Computed values

compound  symmetry  functional  remark  result
ordered Fe<sub>3</sub>Ga<sub>0.5</sub>Al<sub>0.5</sub>  No. 123  HSE12s  -  unit cell volume 107.1 Å³; number of atoms in the cell 8
Li<sub>4</sub>Ga<sub>2</sub>AlInO<sub>8</sub>  No. 5  SevenNet-l3i5 (machine-learned potential)  -  volume of the conventional unit cell 385.5 Å³; number of formula units Z 2; volume per atom 12.05 Å³
La<sub>3</sub>Ga<sub>3</sub>Ge<sub>2</sub>  No. 63  DFT (r2SCAN)  -  volume of the conventional unit cell (32 atoms) 796.5 Å³
TiMo3CN  Imm2  PET-OMAD-S (machine-learned potential)  -  unit cell volume (12 atoms) 143.4 Å³
AgIn<sub>3</sub>As<sub>2</sub>Te<sub>2</sub>  No. 115  r2SCANh  -  cell volume V 247.6 Å³; number of atoms in the cell 8; volume per atom 30.95 Å³
Li<sub>2</sub>Ba<sub>3</sub>Ni<sub>2</sub>Sn<sub>8</sub>  No. 12  DFT-PBE  -  cell volume 795.6 Å³; number of formula units Z 2
Sc8Al7CrF48  R-3  DFT (r2SCAN)  -  unit cell volume (hexagonal axes) 2575 Å³; number of formula units Z 3
ZnInGe<sub>3</sub>  No. 8  PET-OMAD-S (machine-learned potential)  -  cell volume 204.8 Å³; number of formula units Z 2
CdZn<sub>2</sub>SeTe<sub>2</sub>  No. 156  Stillinger-Weber (force field)  -  cell volume V (6 atoms) 168.2 Å³
BeCr<sub>2</sub>F<sub>7</sub>  No. 15  r2SCAN+U  -  unit-cell volume 677.6 Å³; number of atoms in the cell 40
In<sub>6</sub>Ga<sub>2</sub>Te<sub>7</sub>S  No. 38  DFT (r2SCAN)  -  cell volume 1002 Å³; number of formula units Z 2
B<sub>3</sub>N<sub>2</sub>As  No. 156  MACE-MPA-0 (machine-learned potential)  -  unit cell volume (6 atoms) 49.75 Å³
NbS<sub>2</sub>I<sub>2</sub>  No. 12  r2SCAN+rVV10  -  unit-cell volume 579.6 Å³; number of atoms in the cell 20; volume per atom 28.98 Å³
La<sub>4</sub>BiSb<sub>2</sub>P  No. 10  r2SCAN+rVV10  -  volume of the conventional unit cell (8 atoms) 266.8 Å³
MoSSe  No. 187  PET-MAD-S 1.6+D3(BJ) (machine-learned potential)  -  unit-cell volume (6 atoms) 114.8 Å³; volume per atom 19.14 Å³
ordered In<sub>0.5</sub>Al<sub>0.5</sub>N  No. 160  DFT-PBE  -  unit cell volume (hexagonal axes) 158.8 Å³; number of atoms in the cell 12
CoAl<sub>2</sub>B<sub>6</sub>  No. 166  DFT-PBEsol  -  unit cell volume (hexagonal axes) 219.4 Å³; number of atoms in the cell 27
Pb<sub>3</sub>SnS<sub>4</sub>  No. 12  DFT (LDA)  -  unit cell volume 385.9 Å³; number of atoms in the cell 16
C<sub>4</sub>H<sub>11</sub>NO<sub>2</sub>Te  No. 31  r2SCAN+D3(BJ)  doubtful: it relaxed to a cell whose proportions differ from the given one's by over 8%  unit cell volume 340.6 Å³; number of formula units Z 2; volume per atom 8.963 Å³
PtGeS  No. 29  PET-MAD-S 1.6 (machine-learned potential)  -  cell volume V 206.9 Å³; number of formula units Z 4; volume per atom 17.24 Å³
NbRe<sub>2</sub>Al  No. 225  DFT (r2SCAN)  -  unit cell volume (16 atoms) 244.0 Å³; volume per atom 15.25 Å³
Al<sub>4</sub>PAs<sub>2</sub>Sb  No. 160  DFT (LDA)  -  unit cell volume (hexagonal axes) 560.3 Å³; number of atoms in the cell 24
KNa2Ni2O4  P21/c  r2SCAN+U  -  unit cell volume 498.6 Å³; number of atoms in the cell 36
Al<sub>2</sub>GeO<sub>5</sub>  No. 63  DFT (r2SCAN)  -  volume of the conventional unit cell (Z = 4) 315.2 Å³
ordered Si<sub>0.4</sub>Ge<sub>0.6</sub>  No. 160  GFN1-xTB (tight binding)  -  unit cell volume (hexagonal axes, 30 atoms) 701.5 Å³
LaAu<sub>2</sub>  No. 139  DFT (r2SCAN)  -  volume of the conventional unit cell 143.7 Å³; number of formula units Z 2
LaIrPt  Imma  DFT (LDA)  -  unit-cell volume (Z = 4) 221.9 Å³; volume per atom 18.49 Å³
Cd<sub>2</sub>HgZnS<sub>4</sub>  No. 156  DFT-PBE  -  unit cell volume 197.6 Å³; number of atoms in the cell 8
TaNbCo6  P4/mmm  DFT-PBE  -  unit-cell volume (8 atoms) 95.78 Å³
Cs<sub>2</sub>PoBr<sub>6</sub>  No. 225  PBEsol+D3(BJ)-ATM+SOC  -  unit cell volume 1226 Å³; number of atoms in the cell 36
ScIn<sub>2</sub>AlN<sub>4</sub>  No. 82  DFT-PBEsol  -  cell volume V 219.1 Å³; number of atoms in the cell 16
PdSe<sub>5</sub>  No. 10  PET-OMAD-S (machine-learned potential)  -  volume of the unit cell (6 atoms) 125.3 Å³